First-principles data

ordered Sn₀.₃₇₅Ge₀.₆₂₅Se [Cm] was studied in PBEsol, where its formation energy per atom equals -0.32 eV per atom.

LaCoGe₃ [I4mm] was studied in vdW-DF-cx, where its formation energy per atom equals -0.68 eV per atom.

CsRbGeTeS₂ [C2/m] was studied in r2SCAN+rVV10, where its formation energy per atom equals -1.00 eV per atom.

Within HSE06, Rh₃Ga [Pm3̄m] (remark: doubtful: it includes the strain energy of another functional's geometry) is found to have a formation energy per atom of -0.40 eV per atom.

Within r2SCAN, Zr₆Ge₂Si [P6̄2m] is found to have a formation energy per atom of -0.79 eV per atom.

V₆CuTeSe [P6̄] was studied in r2SCAN, where its formation energy per atom equals -0.02 eV per atom.

Ca₂In₂S₅ [P3̄m1] was studied in r2SCAN, where its formation energy per atom equals -1.49 eV per atom.

Within PET-OMAD-S (machine-learned potential), Mg₃ZrAu₂ [Pmc2₁] (remark: doubtful: it relaxed to a cell whose proportions differ from the given one's by over 8%) is found to have a formation energy per atom of -0.46 eV per atom.

Ba₂CoSbO₆ [Fm3̄m] was studied in r2SCAN (remark: not the ground state), where its formation energy per atom equals -2.16 eV per atom.

RbLuRuH₆ [F4̄3m] was studied in r2SCAN+D3(BJ)-ATM, where its formation energy per atom equals -0.36 eV per atom.

Within PET-MAD-S 1.6 (machine-learned potential), Lu₃Sc₃Al₂N [Fmm2] is found to have a formation energy per atom of -0.72 eV per atom.

Within r2SCAN, Eu₃Fe₅O₁₂ garnet is found to have a formation energy per atom of -2.30 eV per atom.

Ta₆NbMo₂ [C2/m] was studied in r2SCAN, where its formation energy per atom equals -0.09 eV per atom.

Ca₂Mg₂RuO₂ [I4/mmm] was studied in r2SCAN+rVV10, where its formation energy per atom equals -1.79 eV per atom.

Within r2SCAN, BaMg2Ag2Ga2 [R-3m] is found to have a formation energy per atom of -0.29 eV per atom.

Within HSE06, NbW₃CN₃ [Amm2] is found to have a formation energy per atom of -0.41 eV per atom.

LiMnPO₄·H₂O [Pna2₁] was studied in r2SCAN+U, where its formation energy per atom equals -2.07 eV per atom.

LiSn₂F₅ [Cc] was studied in r2SCAN, where its formation energy per atom equals -2.54 eV per atom.

Within r2SCAN+rVV10, K3NpTi2Te6 [C2/m] is found to have a formation energy per atom of -1.15 eV per atom.

Ti₂NbAl [Pm] was studied in r2SCAN, where its formation energy per atom equals -0.28 eV per atom.

Within PET-MAD-S 1.6 (machine-learned potential), Ag₂ZnSiS₂Te₂ [Pm] is found to have a formation energy per atom of -0.36 eV per atom.

Within r2SCAN, Y₄As₃S [Cmmm] is found to have a formation energy per atom of -2.00 eV per atom.

Within r2SCAN, Ba₂PuHfN₄ [P4mm] is found to have a formation energy per atom of -1.36 eV per atom.

La₇Pt₅In₆Ge₃ [P6̄] was studied in r2SCAN, where its formation energy per atom equals -1.04 eV per atom.